{"compound": "MnLi₂P₂O₇", "space_group": "P2₁/c, #14", "method": "r2SCAN+U", "conventional cell volume [Å³]": 531.4, "number of atoms in the cell": 48}
{"compound": "ScNaCs₂I₆", "space_group": "Fm3̄m, #225", "method": "r2SCAN+rVV10", "cell volume (Z = 4) [Å³]": 1676}
{"compound": "T2-phase Ta₅GeB₂", "method": "DFT-PBE", "unit-cell volume [Å³]": 459.5, "number of formula units Z": 4}
{"compound": "omega-phase zirconium", "method": "DFT-r2SCAN", "unit cell volume [Å³]": 69.21, "number of atoms in the cell": 3}
{"compound": "cesium bromate (CsBrO₃)", "space_group": "R3m, #160", "method": "DFT-HSE06", "cell volume (hexagonal axes, 15 atoms) [Å³]": 319.6, "volume per atom [Å³]": 21.31}
{"compound": "TiNAt", "space_group": "Pmmn, #59", "method": "r2SCAN+D3(BJ)", "cell volume (Z = 2) [Å³]": 130.6}
{"compound": "MgIn2SnO6", "space_group": "P-3m1", "method": "r2SCAN+D3(BJ)", "unit cell volume [Å³]": 126.6, "number of atoms in the cell": 10}
{"compound": "In₂Au₂TeSe₃", "space_group": "C2, #5", "method": "DFT-HSE06", "unit-cell volume [Å³]": 465.4, "number of formula units Z": 2}
{"compound": "CoNi", "space_group": "Fddd, #70", "method": "DFT-PBEsol", "remark": "doubtful: it relaxed to a cell whose proportions differ from the given one's by over 8%", "unit cell volume (Z = 8) [Å³]": 166.4, "volume per atom [Å³]": 10.40}
{"compound": "Pd2Ga", "space_group": "Pnma", "method": "r2SCAN-L", "volume of the conventional unit cell (12 atoms) [Å³]": 179.5}
{"compound": "Ti3PbO", "space_group": "Cmcm", "method": "SevenNet-0 (machine-learned potential)", "remark": "doubtful: it relaxed to a cell whose proportions differ from the given one's by over 8%", "unit cell volume [Å³]": 310.6, "number of atoms in the cell": 20}
{"compound": "GaWBr₆", "space_group": "F4̄3m, #216", "method": "DFT-PBEsol", "volume of the conventional unit cell (32 atoms) [Å³]": 995.2}
{"compound": "Al₂ScN₃", "space_group": "P3m1, #156", "method": "DFT-r2SCAN", "volume of the conventional unit cell (78 atoms) [Å³]": 840.1}
{"compound": "Ir₂Cs₃H₉", "space_group": "R3̄c, #167", "method": "DFT-r2SCAN", "unit cell volume (hexagonal axes, Z = 6) [Å³]": 1577, "volume per atom [Å³]": 18.77}
{"compound": "Sn₅Si₉", "space_group": "R3m, #160", "method": "GFN1-xTB (tight binding)", "unit-cell volume (hexagonal axes, Z = 3) [Å³]": 1069}
{"compound": "TiTlS₂", "space_group": "P3̄m1, #164", "method": "DFT-r2SCAN", "cell volume V [Å³]": 85.00, "number of formula units Z": 1}